Q: What does DFT-PBE give for pyrite-type NiSe2 in No. 205?
A: The unit cell volume (12 atoms) is 209.3 Å³ and the volume per atom is 17.44 Å³.

Q: What does AM05 give for Au3AgZn2 in P4/mmm?
A: The unit cell volume is 95.62 Å³, the number of atoms in the cell is 6 and the volume per atom is 15.94 Å³.

Q: What does DFT-PBEsol give for Cd3 Hg1 Se2 Te2 in No. 35?
A: The unit cell volume is 498.9 Å³ and the number of formula units Z is 2.

Q: What does HSEsol give for Al2 Ta5 W1 in No. 115?
A: The unit cell volume is 133.3 Å³, the number of atoms in the cell is 8 and the volume per atom is 16.66 Å³.

Q: What does DFT (r2SCAN) give for Li2 O4 Rh1 Sc1 in No. 164?
A: The unit cell volume (Z = 1) is 98.03 Å³.

Task: estimate the DFT (r2SCAN) result for Ba3La2Sb4 in P41.
Answer: unit cell volume 1380 Å³ and number of atoms in the cell 36

Task: estimate the DFT (r2SCAN) result for Ag3 Mo2 Pt3 in No. 38.
Answer: unit cell volume 256.1 Å³ and number of formula units Z 2

Task: estimate the DFT-PBEsol result for Co2 Cu1 Ir2 Pt1 Si6 in No. 6 (remark: doubtful: the cells may differ in a second way, such as a distortion that only some of them made, so their differences needn't come from the stated change).
Answer: unit cell volume (12 atoms) 166.6 Å³ and volume per atom 13.88 Å³

Task: estimate the DFT (r2SCAN) result for Ag1 Al4 Co4 Cu1 in No. 6 (remark: doubtful).
Answer: unit cell volume (10 atoms) 129.5 Å³

Task: estimate the DFT-PBEsol result for Al1 Ga1 N1 P1 in No. 156.
Answer: unit cell volume 60.15 Å³ and number of formula units Z 1

Q: What does DFT (r2SCAN) give for Ag1 Mo2 O8 Tm1 in No. 13?
A: The unit cell volume is 297.8 Å³, the number of formula units Z is 2 and the volume per atom is 12.41 Å³.

Task: estimate the hybrid DFT (HSE06) result for Al2 Mo3 Ru3 in No. 155.
Answer: unit cell volume (hexagonal axes, Z = 3) 341.7 Å³